{"formula": "Au2Hg6S3O", "sg": "Pmm2", "xc": "DFT (LDA)", "cell volume [Å³]": 238.4, "number of formula units Z": 1}
{"formula": "alpha-SrSi2", "xc": "DFT (r2SCAN)", "cell volume [Å³]": 279.6, "number of atoms in the cell": 12}
{"formula": "CsRb2KH4", "sg": "P4/mmm", "xc": "rev-vdW-DF2", "cell volume (8 atoms) [Å³]": 206.3}
{"formula": "LaYAg2Te4", "sg": "P21", "xc": "hybrid DFT (HSE06)", "cell volume (Z = 2) [Å³]": 505.5}
{"formula": "Ca2Al3O6F", "sg": "P-1", "xc": "DFT (r2SCAN)", "cell volume (48 atoms) [Å³]": 600.5}
{"formula": "Hf4GaAlC2", "sg": "P-6m2", "xc": "SevenNet-0 (machine-learned potential)", "cell volume [Å³]": 134.2, "number of atoms in the cell": 8}
{"formula": "PdNb2S4Te2", "sg": "C2/m", "xc": "HSE06+D3(BJ)", "cell volume (Z = 2) [Å³]": 357.3}
{"formula": "CuAsO2", "sg": "C2", "xc": "DFT-PBEsol", "cell volume [Å³]": 235.7, "number of formula units Z": 4}
{"formula": "CsRb4GeO3(NH)(NH2)", "sg": "P-1", "xc": "B3LYP", "cell volume [Å³]": 567.8, "number of formula units Z": 2}
{"formula": "NbRu3", "sg": "Pmm2", "xc": "OFR2", "cell volume (4 atoms) [Å³]": 57.55}
{"formula": "NiMnCr2O6", "sg": "R3", "xc": "r²SCAN+U", "cell volume (hexagonal axes, 30 atoms) [Å³]": 288.6}
{"formula": "K3VO4", "sg": "P213", "xc": "DFT (r2SCAN)", "cell volume [Å³]": 565.1, "number of formula units Z": 4}
{"formula": "Ti4Ta4CN7", "sg": "Amm2", "xc": "DFT-PBEsol", "cell volume (32 atoms) [Å³]": 320.8}
{"formula": "Ag3Ga3Sn2", "sg": "Pmm2", "xc": "DFT-PBE", "cell volume (Z = 1) [Å³]": 167.5}
{"formula": "SnS2", "sg": "Pna21", "xc": "PET-MAD-S 1.6 (machine-learned potential)", "cell volume (12 atoms) [Å³]": 334.6}
{"formula": "BaCa4Mg", "sg": "Pmma", "xc": "DFT (r2SCAN)", "cell volume [Å³]": 529.2, "number of formula units Z": 2}
{"formula": "CsCl-type ScRu", "xc": "rev-vdW-DF2", "cell volume [Å³]": 32.55, "number of formula units Z": 1, "volume per atom [Å³]": 16.27}
{"formula": "Sr2RhAgN", "sg": "P4/mmm", "xc": "hybrid DFT (HSE06)", "cell volume (Z = 1) [Å³]": 111.9}
{"formula": "SrPbWMoO8", "sg": "I-4", "xc": "DFT-PBEsol", "cell volume [Å³]": 350.1, "number of formula units Z": 2}
{"formula": "K3RbCd4Cl12", "sg": "Im-3m", "xc": "DFT-PBE", "cell volume [Å³]": 1156, "number of formula units Z": 2, "volume per atom [Å³]": 28.91}
{"formula": "TaRhAl5", "sg": "P4/mmm", "xc": "SOGGA", "cell volume [Å³]": 111.3, "number of atoms in the cell": 7, "volume per atom [Å³]": 15.91}
{"formula": "SrHfO3", "sg": "P4/mbm", "xc": "BLYP", "cell volume (10 atoms) [Å³]": 144.4, "volume per atom [Å³]": 14.44}
{"formula": "PdAu3", "sg": "I4/mmm", "xc": "r²SCAN+rVV10", "cell volume [Å³]": 132.2, "number of formula units Z": 2, "volume per atom [Å³]": 16.53}
{"formula": "CrPt6Bi", "sg": "P4/mmm", "xc": "DFT (r2SCAN)", "cell volume [Å³]": 130.6, "number of formula units Z": 1, "volume per atom [Å³]": 16.33}
{"formula": "MnOF2", "sg": "Cmc21", "xc": "r²SCAN+rVV10", "cell volume (16 atoms) [Å³]": 170.1}
{"formula": "PbNb3S6", "sg": "P63/mcm", "xc": "DFT (r2SCAN)", "cell volume (20 atoms) [Å³]": 439.8, "volume per atom [Å³]": 21.99}
{"formula": "ThZn3", "sg": "P63/mmc", "xc": "DFT (r2SCAN)", "cell volume (8 atoms) [Å³]": 159.0}
{"formula": "TaNbMoMn", "sg": "P4mm", "xc": "r²SCAN+rVV10", "cell volume [Å³]": 61.47, "number of atoms in the cell": 4}
{"formula": "NiO", "sg": "R-3m", "xc": "DFT-PBE", "cell volume (hexagonal axes) [Å³]": 55.20, "number of formula units Z": 3}
{"formula": "A15 V3Pb", "sg": "Pm-3n", "xc": "MACE-MPA-0 (machine-learned potential)", "cell volume [Å³]": 126.0, "number of atoms in the cell": 8}
{"formula": "Li2CoCrO4", "sg": "P3m1", "xc": "r²SCAN+U", "cell volume (8 atoms) [Å³]": 67.28}
{"formula": "FeNiB", "sg": "Ima2", "xc": "PET-OMat-S (machine-learned potential)", "cell volume [Å³]": 107.0, "number of atoms in the cell": 12}